RbBiSiS4 (space group P21/c), (010) surface, ending in half a plane of S over half a plane of S and S by r2SCAN+rVV10 → theoretical electronic band gap of the surface 1.49 eV
VRuRhGa (space group F-43m) by r2SCAN → average V Bader charge 1.21 e, average Ru Bader charge -0.76 e, average Rh Bader charge -0.89 e, average Ga Bader charge 0.44 e
dolomite-type MnSn(BO$_3$)$_2$ by r2SCAN+U → number of electrons in occupied 2p states per B atom 1.0, band center ε_2p − E$_{VBM}$ of occupied B states -5.70 eV, number of electrons in occupied 2p states per O atom 5.0, band center ε_2p − E$_{VBM}$ of occupied O states -4.08 eV
Mn1 O7 Sc3 (space group P2$_1$, No. 4) by r2SCAN+U → Pugh's ductility index (B/G) 1.93, longitudinal speed of sound 8.55 km/s, S-wave velocity V$_S$ 4.73 km/s, Debye sound velocity v$_D$ 5.27 km/s, T$_D$ 714 K, minimum lattice contribution to the thermal conductivity 2.1 W m-1 K-1
SrPtSbO6 (space group P312), at 300 K by r2SCAN → median free path of the heat carriers 30 nm, median v$_g$ (heat carriers) 2.3 km/s, median lifetime of heat-carrying phonons 13 ps
Ga2 Ge2 N1 Y2 (space group I4/mmm, No. 139) by MS0 (remark: doubtful: it includes the strain energy of another functional's geometry) → E$_f$ -0.53 eV per atom
Cd6 Se5 Te3 Zn2 (space group P3m1, No. 156) by PET-MAD-S 1.6 (machine-learned potential) → V/N 29.5 Å^3/atom
CaIrSn3 (space group I4mm), (100) surface, 9.5 Å film by r2SCAN → work function 4.08 eV
Ag1 Cs2 F6 Na1 (space group Fm-3m, No. 225) by optB88-vdW → E$_f$ -2.33 eV per atom
Nb1 Se2 (space group P-6m2, No. 187), layer: kind 2 of 3 by r2SCAN+rVV10 → layer exfoliation energy 23.7 meV/Å², exfoliation energy 83 meV atom⁻¹, exfoliation energy from a more stable stacking 24.2 meV/Å², monolayer ionization potential 5.61 eV
Ac1 I1 Mg1 Pb1 (space group R-3m, No. 166) by r2SCAN+rVV10 → layer exfoliation energy 11.2 meV/Å², exfoliation energy 28 meV atom⁻¹, monolayer ionization potential 4.34 eV
Hf1 Pd1 Zr1 (space group P4/mmm, No. 123) by r2SCAN → resistivity × MFP, worst axis 17.1 ×10⁻¹⁶ Ω m²